According to PBE, Pt (Fm-3m) has a conventional cell volume (4 atoms) of 62.45 Å³ and a volume per atom of 15.61 Å³. At the PET-OMAD-S (machine-learned potential) level, CaPtGa6 (P4/mmm) shows a conventional cell volume (Z = 1) of 149.0 Å³ and a volume per atom of 18.63 Å³. At the r2SCAN+rVV10 level, K3SbTe3 (P213) shows a conventional cell volume of 1094 Å³, a number of formula units Z of 4 and a volume per atom of 39.07 Å³. According to PET-OMAD-S (machine-learned potential), Cs2CdCl2Br2 (I4/mmm) has a conventional cell volume of 484.5 Å³, a number of formula units Z of 2 and a volume per atom of 34.60 Å³. At the EAM (force field) level, PdPt2Ni (Pmmm) shows a conventional cell volume (4 atoms) of 55.27 Å³ and a volume per atom of 13.82 Å³. At the r²SCAN level, ZrVP (Pnma) shows a conventional cell volume (12 atoms) of 183.4 Å³. According to r2SCAN+rVV10, RbSb2F7 (P21/c) has a conventional cell volume of 680.4 Å³ and a number of formula units Z of 4. At the LDA level, Sc2InAlN4 (Pmmm) shows a conventional cell volume (8 atoms) of 85.04 Å³. According to PBE, Ag9InSn2 (P-6m2) has a conventional cell volume (Z = 1) of 239.3 Å³ and a volume per atom of 19.94 Å³. At the MACE-MPA-0+D3(BJ) (machine-learned potential) level, In2GaAs3 (I-4m2) shows a conventional cell volume (12 atoms) of 321.7 Å³. According to r²SCAN, rock-salt silver(I) chloride has a conventional cell volume of 170.2 Å³, a number of atoms in the cell of 8 and a volume per atom of 21.27 Å³. According to PBEsol, Na3Fe3PtO8 (R-3m) (remark: not the ground state; doubtful: the cells may be in different spin or electronic states, so their differences needn't come from the stated change) has a conventional cell volume (hexagonal axes, 45 atoms) of 511.5 Å³ and a volume per atom of 11.37 Å³.